Q: What does r2SCAN with spin–orbit coupling give for hole transport in Sm$_{4}$N$_{2}$S$_{3}$ (#12)?
A: The Seebeck coefficient α for a doping density of 1e+18/cm³ at room temperature is 518 uV/K, the Seebeck coefficient α for a doping density of 1e+19/cm³ at room temperature is 323 uV/K, the Seebeck coefficient α for a doping density of 1e+20/cm³ at room temperature is 148 uV/K and the Seebeck coefficient α for a doping density of 1e+21/cm³ at room temperature is 33 uV/K.

Task: estimate the HSE06 with spin–orbit coupling result for hole transport in Be$_{2}$(BO$_{3}$)(OH)·H$_{2}$O (#1).
Answer: Seebeck coefficient α for a doping density of 1e+18/cm³ at room temperature 740 uV/K, Seebeck coefficient α for a doping density of 1e+19/cm³ at room temperature 542 uV/K, Seebeck coefficient α for a doping density of 1e+20/cm³ at room temperature 348 uV/K and Seebeck coefficient α for a doping density of 1e+21/cm³ at room temperature 179 uV/K

Task: estimate the HSE06 with spin–orbit coupling result for n-type carriers in HgMgS$_{2}$ (#160).
Answer: Seebeck coefficient α for a doping density of 1e+18/cm³ at room temperature -266 uV/K, Seebeck coefficient α for a doping density of 1e+19/cm³ at room temperature -102 uV/K and Seebeck coefficient α for a doping density of 1e+20/cm³ at room temperature -27 uV/K

Task: estimate the r2SCAN with spin–orbit coupling result for n-type carriers in AsP$_{3}$ (#8) (remark: The undoped crystal's own electrons and holes change the coefficient by 10 μV/K or more up to 10¹⁸ per cm³ at 300 K, up to 10²⁰ at 600 K and up to 10²⁰ at 900 K, and the second set's often at heavier doping and lower temperature too. Those values hang on the gap, and on giving electrons and holes the same relaxation time. r2SCAN usually makes a gap too narrow. HSE06 gives these bands a gap of 0.55 eV).
Answer: Seebeck coefficient α for a doping density of 1e+18/cm³ at room temperature -262 uV/K, Seebeck coefficient α for a doping density of 1e+19/cm³ at room temperature -299 uV/K, Seebeck coefficient α for a doping density of 1e+20/cm³ at room temperature -141 uV/K and Seebeck coefficient α for a doping density of 1e+21/cm³ at room temperature -43 uV/K

Task: estimate the r2SCAN with spin–orbit coupling result for electrons in AgBiMo4O14 (I4).
Answer: Seebeck coefficient α for a doping density of 1e+18/cm³ at room temperature -647 uV/K, Seebeck coefficient α for a doping density of 1e+19/cm³ at room temperature -449 uV/K, Seebeck coefficient α for a doping density of 1e+20/cm³ at room temperature -253 uV/K and Seebeck coefficient α for a doping density of 1e+21/cm³ at room temperature -77 uV/K

Q: What does r2SCAN with spin–orbit coupling give for holes in Ca6Si2NF (Fm-3m) (remark: The undoped crystal's own electrons and holes change the coefficient by 10 μV/K or more up to 10¹⁸ per cm³ at 600 K and up to 10¹⁹ at 900 K, and the second set's often at heavier doping and lower temperature too. Those values hang on the gap, and on giving electrons and holes the same relaxation time. r2SCAN usually makes a gap too narrow. HSE06 gives these bands a gap of 0.66 eV)?
A: The Seebeck coefficient α for a doping density of 1e+18/cm³ at room temperature is 408 uV/K, the Seebeck coefficient α for a doping density of 1e+19/cm³ at room temperature is 220 uV/K, the Seebeck coefficient α for a doping density of 1e+20/cm³ at room temperature is 79 uV/K and the Seebeck coefficient α for a doping density of 1e+21/cm³ at room temperature is 24 uV/K.

Task: estimate the HSE06 with spin–orbit coupling result for n-type carriers in TaBi$_{3}$O$_{7}$ (#2).
Answer: Seebeck coefficient α for a doping density of 1e+18/cm³ at room temperature -695 uV/K, Seebeck coefficient α for a doping density of 1e+19/cm³ at room temperature -497 uV/K, Seebeck coefficient α for a doping density of 1e+20/cm³ at room temperature -300 uV/K and Seebeck coefficient α for a doping density of 1e+21/cm³ at room temperature -108 uV/K

Task: estimate the HSE06 with spin–orbit coupling result for n-type carriers in stibioclaudetite (SbAsO$_{3}$) (#14).
Answer: Seebeck coefficient α for a doping density of 1e+18/cm³ at room temperature -554 uV/K, Seebeck coefficient α for a doping density of 1e+19/cm³ at room temperature -357 uV/K, Seebeck coefficient α for a doping density of 1e+20/cm³ at room temperature -174 uV/K and Seebeck coefficient α for a doping density of 1e+21/cm³ at room temperature -52 uV/K

Q: What does r2SCAN with spin–orbit coupling give for n-type carriers in Bi$_{3}$SbSe$_{6}$ (#11) (remark: The undoped crystal's own electrons and holes change the coefficient by 10 μV/K or more up to 10¹⁸ per cm³ at 600 K and up to 10¹⁹ at 900 K, and the second set's often at heavier doping and lower temperature too. Those values hang on the gap, and on giving electrons and holes the same relaxation time. r2SCAN usually makes a gap too narrow. HSE06 gives these bands a gap of 0.86 eV)?
A: The Seebeck coefficient α for a doping density of 1e+18/cm³ at room temperature is -440 uV/K, the Seebeck coefficient α for a doping density of 1e+19/cm³ at room temperature is -250 uV/K, the Seebeck coefficient α for a doping density of 1e+20/cm³ at room temperature is -100 uV/K and the Seebeck coefficient α for a doping density of 1e+21/cm³ at room temperature is -33 uV/K.

Task: estimate the r2SCAN with spin–orbit coupling result for n-type carriers in ScYBa$_{2}$S$_{5}$ (#36).
Answer: Seebeck coefficient α for a doping density of 1e+18/cm³ at room temperature -428 uV/K, Seebeck coefficient α for a doping density of 1e+19/cm³ at room temperature -236 uV/K and Seebeck coefficient α for a doping density of 1e+20/cm³ at room temperature -84 uV/K

Q: What does HSE06 with spin–orbit coupling give for holes in La2O2(SO4) (C2/c)?
A: The Seebeck coefficient α for a doping density of 1e+18/cm³ at room temperature is 772 uV/K, the Seebeck coefficient α for a doping density of 1e+19/cm³ at room temperature is 573 uV/K, the Seebeck coefficient α for a doping density of 1e+20/cm³ at room temperature is 375 uV/K and the Seebeck coefficient α for a doping density of 1e+21/cm³ at room temperature is 179 uV/K.

Q: What does r2SCAN with spin–orbit coupling give for n-type carriers in antimony tetroxide (#52)?
A: The Seebeck coefficient α for a doping density of 1e+18/cm³ at room temperature is -528 uV/K, the Seebeck coefficient α for a doping density of 1e+19/cm³ at room temperature is -331 uV/K, the Seebeck coefficient α for a doping density of 1e+20/cm³ at room temperature is -146 uV/K and the Seebeck coefficient α for a doping density of 1e+21/cm³ at room temperature is -34 uV/K.

Task: estimate the HSE06 with spin–orbit coupling result for hole transport in Zn$_{3}$HgSe$_{4}$ (#31).
Answer: Seebeck coefficient α for a doping density of 1e+18/cm³ at room temperature 446 uV/K, Seebeck coefficient α for a doping density of 1e+19/cm³ at room temperature 262 uV/K, Seebeck coefficient α for a doping density of 1e+20/cm³ at room temperature 126 uV/K and Seebeck coefficient α for a doping density of 1e+21/cm³ at room temperature 40 uV/K

Q: What does r2SCAN with spin–orbit coupling give for hole transport in GaInBa$_{2}$S$_{5}$ (#36)?
A: The Seebeck coefficient α for a doping density of 1e+18/cm³ at room temperature is 538 uV/K, the Seebeck coefficient α for a doping density of 1e+19/cm³ at room temperature is 342 uV/K, the Seebeck coefficient α for a doping density of 1e+20/cm³ at room temperature is 164 uV/K and the Seebeck coefficient α for a doping density of 1e+21/cm³ at room temperature is 54 uV/K.

Task: estimate the r2SCAN with spin–orbit coupling result for hole transport in Sr$_{5}$P$_{4}$ (#64) (remark: The undoped crystal's own electrons and holes change the coefficient by 10 μV/K or more up to 10¹⁸ per cm³ at 900 K, and the second set's often at heavier doping and lower temperature too. Those values hang on the gap, and on giving electrons and holes the same relaxation time. r2SCAN usually makes a gap too narrow. HSE06 gives these bands a gap of 1.49 eV).
Answer: Seebeck coefficient α for a doping density of 1e+18/cm³ at room temperature 537 uV/K, Seebeck coefficient α for a doping density of 1e+19/cm³ at room temperature 340 uV/K, Seebeck coefficient α for a doping density of 1e+20/cm³ at room temperature 151 uV/K and Seebeck coefficient α for a doping density of 1e+21/cm³ at room temperature 21 uV/K

Task: estimate the HSE06 with spin–orbit coupling result for n-type carriers in C$_{8}$H$_{4}$O$_{4}$Sn (#5).
Answer: Seebeck coefficient α for a doping density of 1e+18/cm³ at room temperature -654 uV/K, Seebeck coefficient α for a doping density of 1e+19/cm³ at room temperature -456 uV/K, Seebeck coefficient α for a doping density of 1e+20/cm³ at room temperature -258 uV/K and Seebeck coefficient α for a doping density of 1e+21/cm³ at room temperature -62 uV/K